Calculated properties

Within PBEsol, InLaSe₂ (P2₁/m, monoclinic) (remark: doubtful) is found to have a relative permittivity εr (electronic contribution, averaged over directions) of 13.43 and a long-wavelength refractive index n∞ averaged over polarisation directions of 3.664.
Within r2SCAN+D3(BJ)-ATM, Al₃AgCu₂S₆ (C2, monoclinic) is found to have a relative permittivity εr (electronic contribution, averaged over directions) of 5.772 and a long-wavelength refractive index n∞ averaged over polarisation directions of 2.403.
Zn₂HgS₃ (R3m, rhombohedral) was studied in PBEsol (remark: doubtful), where its relative permittivity εr (electronic contribution, averaged over directions) equals 7.552 and its long-wavelength refractive index n∞ averaged over polarisation directions equals 2.748.
LiScS₂ (R3m, rhombohedral) was studied in EV93, where its relative permittivity εr (electronic contribution, averaged over directions) equals 5.462, its long-wavelength refractive index n∞ averaged over polarisation directions equals 2.337 and its Δn (ne − no) equals -0.457.
NbKTe₂ (P-6m2, hexagonal) was studied in PBEsol (remark: doubtful), where its relative permittivity εr (electronic contribution, averaged over directions) equals 13.38, its average κL at room temperature equals 4.441 W/mK, its in-plane (⊥ c) lattice thermal conductivity at room temperature equals 4.977 W/mK, its lattice thermal conductivity κL along c at room temperature equals 3.370 W/mK, its isotropic average of the lattice thermal conductivity tensor at room temperature in the absence of isotopic disorder equals 4.512 W/mK and its long-wavelength refractive index n∞ averaged over polarisation directions equals 3.658.
Within PBEsol, Ca₂BaI₄Br₂ (C2, monoclinic) is found to have a relative permittivity εr (electronic contribution, averaged over directions) of 3.594 and a long-wavelength refractive index n∞ averaged over polarisation directions of 1.896.
GaInRb₂H₄ (Amm2, orthorhombic) (in the K₂InGaH₄ lattice) was studied in r²SCAN (remark: doubtful: two programs disagree under PBEsol), where its relative permittivity εr (electronic contribution, averaged over directions) equals 5.315 and its long-wavelength refractive index n∞ averaged over polarisation directions equals 2.305.
PdCs₂Te₂ (Immm, orthorhombic) was studied in SG4 (remark: doubtful), where its relative permittivity εr (electronic contribution, averaged over directions) equals 7.554 and its long-wavelength refractive index n∞ averaged over polarisation directions equals 2.748.
CaV2O6 (C2/m) (-3% biaxial strain in the (001) plane) was studied in r2SCAN+D3(BJ)-ATM, where its relative permittivity εr (electronic contribution, averaged over directions) equals 3.842 and its long-wavelength refractive index n∞ averaged over polarisation directions equals 1.960.
SrPbV2O8 (P-3) (on the lattice of SrGeV2O8) was studied in r²SCAN, where its relative permittivity εr (electronic contribution, averaged over directions) equals 4.180, its long-wavelength refractive index n∞ averaged over polarisation directions equals 2.045 and its Δn (ne − no) equals -0.025.
Within PBEsol, Pd₂Y₂O₅ (P4₂/m, tetragonal) is found to have a relative permittivity εr (electronic contribution, averaged over directions) of 7.425 and a long-wavelength refractive index n∞ averaged over polarisation directions of 2.725.
Ba3CdSn2O8 (Pm) was studied in r2SCAN+D3(BJ), where its relative permittivity εr (electronic contribution, averaged over directions) equals 4.052 and its long-wavelength refractive index n∞ averaged over polarisation directions equals 2.013.